{"formula": "AgPtO3 (silver platinum oxide)", "sg": "No. 227", "xc": "r2SCAN meta-GGA", "mass density [g/cm³]": 9.22}
{"formula": "Cd6Pb2Se4Te3S", "sg": "No. 42", "xc": "HSE06 hybrid DFT", "mass density [g/cm³]": 5.669, "⟨dNN⟩ [angstrom]": 2.717, "cell length a [angstrom]": 8.980, "b-axis lattice constant [angstrom]": 9.062, "c [angstrom]": 26.20, "average distance between Te and its 4 nearest neighbours [angstrom]": 2.877}
{"formula": "MnNb2Se6", "sg": "C2/m", "xc": "r²SCAN+rVV10", "mass density [g/cm³]": 5.92}
{"formula": "Sc2Co5B4 (scandium cobalt boride)", "sg": "No. 69", "xc": "r2SCAN meta-GGA", "mass density [g/cm³]": 6.25, "E_compound − E_competing phases [meV per atom]": 32, "cohesive energy (E_coh) [eV per atom]": 5.61, "electronic density of states at the Fermi level N(EF) [per eV per atom]": 0.38}
{"formula": "MoPt3Si4 (molybdenum platinum silicide)", "sg": "No. 62", "xc": "r2SCAN meta-GGA", "mass density [g/cm³]": 11.14, "E_compound − E_competing phases [meV per atom]": -2, "cohesive energy (E_coh) [eV per atom]": 5.83, "electronic density of states at the Fermi level N(EF) [per eV per atom]": 0.20}
{"formula": "melt-quenched amorphous Co57Cr30B13", "xc": "r2SCAN meta-GGA", "remark": "a learned potential made the glass", "ρ [g/cm³]": 7.77}
{"formula": "AgSi4As3", "sg": "No. 215", "xc": "r2SCAN meta-GGA", "mass density [g/cm³]": 4.16, "cohesive energy (E_coh) [eV per atom]": 3.52, "electronic density of states at the Fermi level N(EF) [per eV per atom]": 0.068}
{"formula": "HfPd3", "sg": "I4/mmm", "xc": "r2SCAN meta-GGA", "mass density [g/cm³]": 12.99, "E_compound − E_competing phases [meV per atom]": 72, "cohesive energy (E_coh) [eV per atom]": 5.47, "electronic density of states at the Fermi level N(EF) [per eV per atom]": 0.34}
{"formula": "Co2B2O3Se3", "sg": "P-1", "xc": "r²SCAN+rVV10", "mass density [g/cm³]": 4.80, "E_compound − E_competing phases [meV per atom]": 84, "cohesive energy (E_coh) [eV per atom]": 5.31, "electronic density of states at the Fermi level N(EF) [per eV per atom]": 0.23}
{"formula": "Cs3AsS4 (cesium tetrathioarsenate)", "sg": "No. 217", "xc": "r2SCAN meta-GGA", "mass density [g/cm³]": 3.39, "E_compound − E_competing phases [meV per atom]": 70, "cohesive energy (E_coh) [eV per atom]": 3.11}
{"formula": "BaPdIn2Ge", "sg": "I4mm", "xc": "r2SCAN meta-GGA", "mass density [g/cm³]": 7.25, "E_compound − E_competing phases [meV per atom]": -20, "cohesive energy (E_coh) [eV per atom]": 3.62, "electronic density of states at the Fermi level N(EF) [per eV per atom]": 0.39}
{"formula": "SrNiAu2 intermetallic", "sg": "No. 160", "xc": "r2SCAN meta-GGA", "mass density [g/cm³]": 10.02, "⟨dNN⟩ [angstrom]": 2.689, "cell length a [angstrom]": 4.458, "c [angstrom]": 15.60, "average of the 6 shortest interatomic distances from the Au site [angstrom]": 2.683}
{"formula": "Y2Zr4Pt5Rh intermetallic", "sg": "No. 139", "xc": "DFT (PBEsol)", "mass density [g/cm³]": 11.82, "⟨dNN⟩ [angstrom]": 2.843, "cell length a [angstrom]": 4.719, "c [angstrom]": 20.46, "average distance between Rh and its 13 nearest neighbours [angstrom]": 3.012, "average distance between Pt and its 13 nearest neighbours [angstrom]": 3.063}
{"formula": "NaPtIr2Te6 (sodium platinum iridium telluride)", "sg": "No. 162", "xc": "r²SCAN+rVV10", "mass density [g/cm³]": 8.58, "E_compound − E_competing phases [meV per atom]": 64, "cohesive energy (E_coh) [eV per atom]": 4.17, "electronic density of states at the Fermi level N(EF) [per eV per atom]": 0.26}
{"formula": "Ba9Nb10O30 (barium niobium oxide)", "sg": "No. 2", "xc": "r2SCAN meta-GGA", "mass density [g/cm³]": 6.46, "E_compound − E_competing phases [meV per atom]": -2, "cohesive energy (E_coh) [eV per atom]": 6.55, "electronic density of states at the Fermi level N(EF) [per eV per atom]": 0.24}
{"formula": "CaMg5Se6 (calcium magnesium selenide)", "sg": "No. 8", "xc": "r2SCAN meta-GGA", "mass density [g/cm³]": 3.180, "⟨dNN⟩ [angstrom]": 2.588, "cell length a [angstrom]": 7.396, "b-axis lattice constant [angstrom]": 12.87, "c [angstrom]": 7.389, "β (conventional cell) [deg]": 109.4}